{"formula": "Dy₂O₂S", "sg": "P-3m1", "case": "at 600 K", "xc": "DFT (r2SCAN)", "100 × F_cubic/F_harmonic at classical thermal displacements": 20, "percentage contribution of four-phonon processes to the scattering of heat-carrying phonons": 8, "off-diagonal contribution to lattice thermal conductivity in percent": 2}
{"formula": "AsRuTe", "sg": "P2₁/c", "case": "at 300 K", "xc": "DFT (r2SCAN)", "100 × F_cubic/F_harmonic at classical thermal displacements": 11, "percentage contribution of four-phonon processes to the scattering of heat-carrying phonons": 3, "off-diagonal contribution to lattice thermal conductivity in percent": 0.00}
{"formula": "MnO₆Sr₂Ti", "sg": "P4/mmm", "case": "at 600 K", "xc": "r²SCAN+U", "100 × F_cubic/F_harmonic at classical thermal displacements": 19, "percentage contribution of four-phonon processes to the scattering of heat-carrying phonons": 20, "off-diagonal contribution to lattice thermal conductivity in percent": 24}
{"formula": "LaO₄Sb", "sg": "P2₁/c", "case": "at 300 K", "xc": "DFT (r2SCAN)", "100 × F_cubic/F_harmonic at classical thermal displacements": 14, "percentage contribution of four-phonon processes to the scattering of heat-carrying phonons": 7, "off-diagonal contribution to lattice thermal conductivity in percent": 11}
{"formula": "As₂Ba₃O", "sg": "Pbam", "case": "at 300 K", "xc": "r²SCAN+rVV10", "100 × F_cubic/F_harmonic at classical thermal displacements": 22, "percentage contribution of four-phonon processes to the scattering of heat-carrying phonons": 9, "off-diagonal contribution to lattice thermal conductivity in percent": 22}
{"formula": "Cr2(PO4)I", "sg": "P21/c", "case": "at 600 K", "xc": "r²SCAN+U", "100 × F_cubic/F_harmonic at classical thermal displacements": 21, "percentage contribution of four-phonon processes to the scattering of heat-carrying phonons": 24, "off-diagonal contribution to lattice thermal conductivity in percent": 36}
{"formula": "GaInO₃", "sg": "R-3", "case": "at 300 K", "xc": "DFT (r2SCAN)", "100 × F_cubic/F_harmonic at classical thermal displacements": 14, "percentage contribution of four-phonon processes to the scattering of heat-carrying phonons": 4, "off-diagonal contribution to lattice thermal conductivity in percent": 3}
{"formula": "AlIn₂S₆Y", "sg": "C2/c", "case": "at 600 K", "xc": "r²SCAN+rVV10", "100 × F_cubic/F_harmonic at classical thermal displacements": 26, "percentage contribution of four-phonon processes to the scattering of heat-carrying phonons": 19, "off-diagonal contribution to lattice thermal conductivity in percent": 30}
{"formula": "Cl₆MgRa₂", "sg": "P2₁/c", "case": "at 300 K", "xc": "r²SCAN+rVV10", "100 × F_cubic/F_harmonic at classical thermal displacements": 21, "percentage contribution of four-phonon processes to the scattering of heat-carrying phonons": 17, "off-diagonal contribution to lattice thermal conductivity in percent": 40}
{"formula": "Fe₄NiO₈Zn", "sg": "R3m", "case": "at 300 K", "xc": "r²SCAN+U", "100 × F_cubic/F_harmonic at classical thermal displacements": 17, "percentage contribution of four-phonon processes to the scattering of heat-carrying phonons": 4, "off-diagonal contribution to lattice thermal conductivity in percent": 2}
{"formula": "B₂Ba₂MgO₆", "sg": "R-3m", "case": "at 300 K", "xc": "DFT (r2SCAN)", "100 × F_cubic/F_harmonic at classical thermal displacements": 14, "percentage contribution of four-phonon processes to the scattering of heat-carrying phonons": 19, "off-diagonal contribution to lattice thermal conductivity in percent": 11}
{"formula": "B₂MgO₇U", "sg": "Pbcm", "case": "at 300 K", "xc": "DFT (r2SCAN)", "100 × F_cubic/F_harmonic at classical thermal displacements": 14}